First-principles data

formula; space group; functional; result
triclinic C14H16N2O2S; #2; r2SCAN+rVV10; "nearest neighbours (H–N) 1.02 Å; nearest neighbours (C–H) 1.08 Å; nearest neighbours (C–O) 1.23 Å; nearest neighbours (C–N) 1.33 Å; nearest neighbours (C–C) 1.36 Å; nearest neighbours (C–S) 1.68 Å"
MnWO4; P2/c; r2SCAN+U; "nearest neighbours (W–O) 1.79 Å; nearest neighbours (Mn–O) 2.11 Å"
orthorhombic ZnInAlO4; #63; r2SCAN meta-GGA; "nearest neighbours (Al–O) 1.74 Å; nearest neighbours (Zn–O) 1.91 Å; nearest neighbours (In–O) 2.12 Å"
cubic La4Pd12In; #229; r2SCAN meta-GGA; "nearest neighbours (Pd–In) 2.64 Å; nearest neighbours (Pd–Pd) 2.76 Å; nearest neighbours (La–Pd) 3.07 Å"
cubic K3TeF; #221; r2SCAN+rVV10; "nearest neighbours (K–F) 2.61 Å; nearest neighbours (K–Te) 3.69 Å"
triclinic V2O3(OH)3; #2; r2SCAN+U; "nearest neighbours (O–H) 0.97 Å; nearest neighbours (V–O) 1.63 Å"
tetragonal CsSb4Cl13; #82; r2SCAN+rVV10; "nearest neighbours (Sb–Cl) 2.38 Å; nearest neighbours (Cs–Cl) 3.42 Å"
monoclinic C8H18Cl3FeN2O6; #5; r2SCAN+U+rVV10; "nearest neighbours (H–O) 0.98 Å; nearest neighbours (N–H) 1.04 Å; nearest neighbours (H–C) 1.08 Å; nearest neighbours (C–O) 1.23 Å; nearest neighbours (H–Cl) 2.02 Å; nearest neighbours (Fe–O) 2.03 Å"
monoclinic Tl4PoSe4; #12; r2SCAN+rVV10; "nearest neighbours (Po–Se) 2.86 Å; nearest neighbours (Tl–Se) 3.00 Å"
monoclinic Na2LiInF6; #14; r2SCAN meta-GGA; "nearest neighbours (Li–F) 2.02 Å; nearest neighbours (In–F) 2.08 Å; nearest neighbours (Na–F) 2.27 Å"
tetragonal BaAg3Si; #107; r2SCAN meta-GGA; "nearest neighbours (Ag–Si) 2.56 Å; nearest neighbours (Ba–Ag) 3.40 Å"
Ba2CdTeO6; R-3; r2SCAN meta-GGA; "nearest neighbours (Te–O) 1.93 Å; nearest neighbours (Cd–O) 2.26 Å; nearest neighbours (Ba–O) 2.85 Å"